Calculated properties

Hg3CdS4 [Pmn21], interstitial S, in the growth that favours it most by r2SCAN+rVV10 with HSE06 band edges (remark: further charges may be stable) => midgap formation energy 0.98 eV
pyroxene NaGe<sub>2</sub>VO<sub>6</sub> by DFT (r2SCAN) => modulus of elasticity in shear 53 GPa, tensile modulus 135 GPa
NiPO4 [Pnma], at 300 K by r2SCAN+U => phonon thermal conductivity along the a axis 6.5 W/(m·K), lattice thermal conductivity along the b axis 7.7 W/(m·K), lattice thermal conductivity along the c axis 7.7 W/(m·K)
Ca3PtIn3Si2 [P-62m] by DFT (r2SCAN) => mean atomic volume 22.5 Å³ per atom
amorphous AlLaO<sub>x</sub>N<sub>y</sub> (Al:La = 54:46, O:N = 95:5) by r2SCAN+rVV10 (remark: a learned potential made the glass) => k<sub>min</sub>(300 K) in the Cahill-Pohl model 0.91 W/(m·K), high-temperature minimum thermal conductivity (Cahill model) 1.0 W/(m·K), longitudinal speed of sound 5.35 km s⁻¹, shear-wave velocity V<sub>S</sub> 2.75 km s⁻¹
LiBiSe<sub>2</sub> (lithium bismuth selenide) [No. 166], temperature: 300, bands: hse06, carriers: holes, doping: 19 by AMSET without the carriers' screening of phonons (r2SCAN's bands fitted to HSE06's, with spin-orbit coupling) => μ<sub>h</sub> (AMSET, 300 K) 18 cm²/Vs, hole mobility μ<sub>h</sub> at 300 K along the second-highest-mobility axis (AMSET) 12 cm²/Vs, POP share of the total hole scattering rate at 300 K (pure crystal) 98 %, polar optical phonon scattering rate of holes in the pure crystal at 300 K 127.3 per ps, AMSET carrier mobility at a p-type doping level of 10¹⁹ cm⁻³ and T = 300 K 16 cm²/Vs, AMSET electrical conductivity at 300 K for a hole concentration of 10¹⁹ cm⁻³ 26 S/cm
C<sub>10</sub>H<sub>14</sub>ClN<sub>5</sub>O<sub>4</sub> [No. 11] by r2SCAN+rVV10 => hull distance 163 meV atom⁻¹, cohesive energy per atom 4.71 eV/atom, ρ 1.64 g/cm^3
intermetallic Ti<sub>5</sub>Ru<sub>4</sub>Pd [No. 123] by DFT (r2SCAN) => unscreened Drude ħω_p 3.66 eV, lowest of the three principal unscreened plasma energies 3.30 eV, lowest-energy plasmon 10.95 eV, fraction of incident sunlight absorbed by an opaque specimen 44 %, visible light transmission (VLT) through a 10 nm film 14 %, spectral width of the hyperbolic regime 0.00 eV